Simulation summary

Q: What does r2SCAN meta-GGA give for triclinic Bi3O5 (P-1, triclinic)?
A: The shortest Bi–O distance is 2.05 Å.

Task: estimate the r2SCAN meta-GGA result for B3 ZnO.
Answer: κL along a at 300 K (BTE, r2SCAN) 53.18 W/m-K, κL along b at 300 K (r2SCAN, phonon BTE) 53.18 W/m-K, lattice thermal conductivity along [001] at 300 K obtained by solving the BTE with r2SCAN force constants 53.18 W/m-K, phonon mean free path at 50% cumulative lattice thermal conductivity at 300 K (BTE, r2SCAN) 122.6 nm, directionally averaged lattice thermal conductivity κl at 300 K for a monoisotopic composition (Peierls–Boltzmann equation, r2SCAN) 59.76 W/m-K and relative weight of four-phonon processes in the scattering of heat-conducting phonons at 300 K (r2SCAN Boltzmann transport) 13.5 %
When ZnO (P63mc) is measured, the thermal conductivity is 54 W/(m K) (single crystal, along c, 300 K). When ZnO (wurtzite, P63mc) is measured, the thermal conductivity is 60 W/(m K) (in the basal plane).

Task: estimate the r2SCAN+rVV10 shifted to the HSE06 gap result for monoclinic AgLaCaSe3 (P21/m, monoclinic).
Answer: calculated absorption onset energy minus bandgap 0.79 eV, threshold energy for direct absorption of 10 per micrometer 3.21 eV, absorption coefficient at 589 nm from direct transitions 0.58 per μm and limiting efficiency of a 0.5-micrometre-thick solar cell based on the direct absorption spectrum 11.9 %

Q: What does r2SCAN+rVV10 give for rhombohedral Ca2AsI (R-3m, rhombohedral) (temp. 600 K)?
A: The cutoff frequency for 50% of the phonon heat transport is 55 cm-1 and the cutoff frequency for 90% of the phonon heat transport is 169 cm-1.